* tetragonal SnZnO3 (I4/mcm, No. 140): AM05 cell volume V 239.0 Å³, number of atoms in the cell 20
* hexagonal ZrYB4 (P6/mmm, No. 191): DFT-r2SCAN unit-cell volume 66.78 Å³, number of atoms in the cell 6, volume per atom 11.13 Å³
* RuSi2 (Fm-3m): DFT-PBE volume of the conventional unit cell 182.9 Å³, number of atoms in the cell 12, volume per atom 15.25 Å³
* monoclinic AgKRbP (P2_1/m, No. 11): DFT-PBEsol unit cell volume 230.4 Å³, number of atoms in the cell 8
* WAgCu (I4mm): EAM (force field) volume of the unit cell 94.75 Å³, number of atoms in the cell 6, volume per atom 15.79 Å³
* cubic HgO2 (Pa-3, No. 205): BLYP unit cell volume (12 atoms) 182.8 Å³
* trigonal CdMgSrH6 (P312, No. 149): SCAN+rVV10 unit cell volume 119.7 Å³, number of atoms in the cell 9
* Zintl phase TlNa: PET-OMat-S (machine-learned potential) unit-cell volume 448.7 Å³, number of atoms in the cell 16
* C15 TiCo2 (Fd-3m): DFT-PBE volume of the conventional unit cell (24 atoms) 295.9 Å³
* rhombohedral SnNaCl3 (R-3, No. 148): DFT-r2SCAN cell volume V (hexagonal axes, 30 atoms) 882.0 Å³, volume per atom 29.40 Å³
* rhombohedral In7Ag2LaCa2 (R-3m, No. 166): DFT-PBEsol cell volume (hexagonal axes) 876.6 Å³, number of formula units Z 3
* rhombohedral ZrZnF6 (R-3, No. 148): r2SCAN+U unit-cell volume (hexagonal axes) 353.0 Å³, number of formula units Z 3
* orthorhombic Ni5Co3Ti (Imm2, No. 44): SevenNet-0 (machine-learned potential) volume of the unit cell 200.1 Å³, number of atoms in the cell 18
* orthorhombic TaSi2 (Pnma, No. 62): DFT-r2SCAN volume of the conventional unit cell (12 atoms) 182.7 Å³
* Sc2Rh4Au2B (I4/mmm): MACE-MPA-0 (machine-learned potential) cell volume 272.6 Å³, number of formula units Z 2
* hexagonal CoNbSi (P-62m, No. 189): MACE-MPA-0 (machine-learned potential) unit cell volume (Z = 3) 121.0 Å³
* tetragonal TlMn2AgTe4 (I-42m, No. 121): DFT-HSE06 unit-cell volume (16 atoms) 539.7 Å³, volume per atom 33.73 Å³
* triclinic CuCo2VZr2 (P-1, No. 2): r2SCAN+rVV10 cell volume 86.09 Å³, number of formula units Z 1, volume per atom 14.35 Å³
* Re3SnS6Se2 (P3m1): HSE06+D3(BJ) unit cell volume (Z = 1) 224.4 Å³
* tetragonal Ca2SeF2 (I4/mmm, No. 139): PET-MAD-S 1.6+D3(BJ) (machine-learned potential) unit cell volume (Z = 2) 173.7 Å³
* monoclinic SnSiGe2 (Cm, No. 8): PET-OMAD-S (machine-learned potential) cell volume V 590.5 Å³, number of formula units Z 6
* Zn4N2BrI (R-3m): DFT-HSE06 unit cell volume (hexagonal axes) 375.1 Å³, number of formula units Z 3, volume per atom 15.63 Å³
* Cd4SSeTe2 (P3m1): DFT (LDA) unit-cell volume 236.7 Å³, number of atoms in the cell 8
* Cu5Si (P-62m): SOGGA11 cell volume V 76.98 Å³, number of formula units Z 1
* tetragonal BeLiAs (P4/nmm, No. 129): PBEsol+D3(BJ) cell volume (6 atoms) 81.24 Å³
* cubic CdInF3 (Pm-3m, No. 221): PET-MAD-S 1.6 (machine-learned potential) cell volume 85.24 Å³, number of formula units Z 1
* CdZnS2 (R3m): DFT-PBEsol unit cell volume (hexagonal axes) 526.6 Å³, number of formula units Z 6
* trigonal MgPb2F6 (P-3m1, No. 164): r2SCAN+rVV10 unit cell volume 115.6 Å³, number of atoms in the cell 9
* orthorhombic SnPtSe (Pca2_1, No. 29): DFT-PBE unit cell volume (12 atoms) 257.8 Å³
* alpha-NbO2 (I4_1/a, No. 88): r2SCANh unit-cell volume (96 atoms) 1120 Å³
* monoclinic Hf2S3 (C2/m, No. 12): MACE-MPA-0 (machine-learned potential) unit-cell volume (20 atoms) 388.6 Å³
* Ta2CrMn (Fm-3m): SCAN+rVV10 unit cell volume 225.0 Å³, number of formula units Z 4, volume per atom 14.06 Å³